DFT results

At the r²SCAN+rVV10 level, monoclinic BaTi2O5 (C2/m) shows a magnetic moment per atom of 0.00 μB per atom.